{"formula": "melilite-type Y₂Be₂SiO₇", "xc": "r²SCAN", "unit-cell volume (24 atoms) [Å³]": 252.2, "volume per atom [Å³]": 10.51}
{"formula": "antifluorite Li₂Te", "xc": "r²SCAN", "unit cell volume [Å³]": 278.4, "number of atoms in the cell": 12, "volume per atom [Å³]": 23.20}
{"formula": "KLi2Bi", "sg": "R-3m", "xc": "HSE06", "volume of the unit cell (hexagonal axes, 12 atoms) [Å³]": 353.1, "volume per atom [Å³]": 29.42}
{"formula": "palladium ruthenium platinum silicide (Pd₃Ru₂PtSi₃)", "sg": "Amm2", "xc": "GGA-PBEsol", "unit cell volume [Å³]": 251.6, "number of formula units Z": 2}